Cd₅S₂Se₂Te in I4̄m2, No. 119 by Stillinger-Weber (force field) → lowest Γ-point phonon frequency excluding acoustic modes (imaginary reported as negative) 53.21 1/cm
Na3U3TaN8 in R-3m by r²SCAN → energy separation to the next valence band of the same spin 0.00 eV
Na₄LiInO₄ in C2, No. 5 by HSE06 → theoretical energy gap 2.2 eV
ZrO₂/BeTi interface by r²SCAN with HSE06 band edges (remark: a learned potential made the glass; doubtful) → hole barrier height 4.12 eV
RbB₃H₈ in Cmcm, No. 63 by r²SCAN shifted to the HSE06 gap → refractive index in the long-wavelength limit 1.61, high-frequency relative permittivity 2.58, optical constant n at 589 nm 1.62, long-wavelength refractive-index anisotropy 0.079, refractive-index anisotropy at 589 nm 0.085, Abbe no. 49
Ca₆HfO₈ in Fm3̄m, No. 225, Hf-on-Ca antisite defect by r²SCAN with HSE06 band edges → emission FWHM at 300 K for hole capture in charge state +1 0.57 eV
Ta₃Ag in Cmmm, No. 65 by HSEsol → average DOS within approximately ±0.2 eV of the Fermi level 0.614 states/eV per atom, mean carrier speed at the Fermi energy 4.734 10⁵ m/s
Y8RuAl3 in P63mc by r²SCAN → ħω_p 1.30 eV, RMS Fermi velocity 1.43 ×10⁵ m/s, product of resistivity and mean free path 45.2 ×10⁻¹⁶ Ω m², ωp,min 1.27 eV, plasma frequency along the direction where it is highest 1.32 eV, ρλ product along the best axis 45.1 ×10⁻¹⁶ Ω m²
NiGa₂Cl₈ in C2/c, No. 15 by r²SCAN+U+rVV10 → magnitude of CQ(Ga) 20.6 MHz, highest-frequency Ga NQR line 11.0 MHz
DyPd₂Ge in Pnma, No. 62 by r²SCAN → elastic constant C44 39.3 GPa, elastic constant C55 54.8 GPa, elastic constant C66 52.9 GPa
Y₆Zn₂Ga in Immm, No. 71 by r²SCAN → density of electronic states at εF 0.77 per eV per atom
Mg₂TeSe in P3m1, No. 156, n-type carriers by HSE06 with spin–orbit coupling → Seebeck coefficient (1e+18 cm⁻³ doping, 900 K) -443 μV/K, Seebeck coefficient (1e+19 cm⁻³ doping, 900 K) -250 μV/K, Seebeck coefficient (1e+20 cm⁻³ doping, 900 K) -93 μV/K
monolayer Bi2Te3 on 1T-TaSe2 by r²SCAN+rVV10 → unrelaxed work of separation W_sep 0.272 J m-2, interfacial spacing 3.41 Å, WF of the contact 4.83 eV
SrLa₃Ir in Imma, No. 74 by r²SCAN → density of electronic states at εF 1.12 per eV per atom
Na₂Li₂B₂O₅ in Cmcm, No. 63 by r²SCAN shifted to the HSE06 gap → a-axis refractive index at 589 nm 1.51, real part of the refractive index for E ∥ b at 589 nm 1.60, real part of the refractive index for E ∥ c at 589 nm 1.57
Fe₃Al₃Ge₂ in P1̄, No. 2 by r²SCAN → shear modulus G 69 GPa, Young's modulus 171 GPa